Sr2Nb2O7 (C2/m) by r2SCAN meta-GGA -> bulk over shear modulus 3.67, longitudinal sound speed 5.23 km/s, transverse sound speed 2.34 km/s, mean sound speed 2.64 km/s, Debye temperature 300 K, minimum lattice thermal conductivity 0.81 W/(m K)
Pd6ZnAl (Cmmm) by r2SCAN meta-GGA (remark: metallic, and in good metals electrons carry most of the heat) -> bulk over shear modulus 3.58, longitudinal sound speed 4.73 km/s, transverse sound speed 2.13 km/s, mean sound speed 2.41 km/s, Debye temperature 293 K, minimum lattice thermal conductivity 0.84 W/(m K)
Mg8Pd2In (C2/m) by r2SCAN meta-GGA (remark: metallic, and in good metals electrons carry most of the heat) -> bulk over shear modulus 2.03, longitudinal sound speed 4.72 km/s, transverse sound speed 2.57 km/s, mean sound speed 2.87 km/s, Debye temperature 316 K, minimum lattice thermal conductivity 0.75 W/(m K)
CsBiSiS4 (P21/c) by r²SCAN+rVV10 -> bulk over shear modulus 1.77, longitudinal sound speed 2.96 km/s, transverse sound speed 1.68 km/s, mean sound speed 1.87 km/s, Debye temperature 183 K, minimum lattice thermal conductivity 0.38 W/(m K)
tetragonal PdAu6Ga (I4/mmm) by r2SCAN meta-GGA (remark: metallic, and in good metals electrons carry most of the heat) -> bulk over shear modulus 5.70, longitudinal sound speed 3.32 km/s, transverse sound speed 1.25 km/s, mean sound speed 1.42 km/s, Debye temperature 165 K, minimum lattice thermal conductivity 0.49 W/(m K)
CaLaO2(O2) (Cm) by r2SCAN meta-GGA -> bulk over shear modulus 2.48, longitudinal sound speed 4.88 km/s, transverse sound speed 2.50 km/s, mean sound speed 2.80 km/s, Debye temperature 335 K, minimum lattice thermal conductivity 0.89 W/(m K)
alpha-NaHg by r2SCAN meta-GGA (remark: metallic, and in good metals electrons carry most of the heat) -> bulk over shear modulus 2.61, longitudinal sound speed 2.08 km/s, transverse sound speed 1.05 km/s, mean sound speed 1.17 km/s, Debye temperature 119 K, minimum lattice thermal conductivity 0.27 W/(m K)
tetragonal BaPt2Cd4 (P4_2/mnm) by r2SCAN meta-GGA (remark: metallic, and in good metals electrons carry most of the heat) -> bulk over shear modulus 3.00, longitudinal sound speed 3.31 km/s, transverse sound speed 1.59 km/s, mean sound speed 1.79 km/s, Debye temperature 188 K, minimum lattice thermal conductivity 0.45 W/(m K)